First-principles data

Compound  Space group  Theory  Result
Mg2ZrIn  P4/mmm, no. 123  r2SCAN meta-GGA  E_above_hull 0.0 meV per atom; E_coh per atom 3.14 eV per atom; density of states at the Fermi level 0.46 per eV per atom; γ_band 4.36 mJ/(mol K²); D_calc 4.94 g/cm³
MgRh2CuB  P4/mmm, no. 123  r2SCAN meta-GGA  E_above_hull 93 meV per atom; E_coh per atom 4.91 eV per atom; density of states at the Fermi level 0.08 per eV per atom; γ_band 1.00 mJ/(mol K²); D_calc 7.78 g/cm³
Ba4Pt9In13  P-6m2, no. 187  r2SCAN meta-GGA  E_above_hull 0.0 meV per atom; E_coh per atom 4.24 eV per atom; density of states at the Fermi level 0.43 per eV per atom; γ_band 26.5 mJ/(mol K²); D_calc 10.33 g/cm³; E_form (SOC) -0.742 eV per atom
Ca2PdP3  Fmmm, no. 69  r2SCAN meta-GGA  E_above_hull 115 meV per atom; E_coh per atom 4.03 eV per atom; density of states at the Fermi level 0.33 per eV per atom; γ_band 4.74 mJ/(mol K²); D_calc 3.89 g/cm³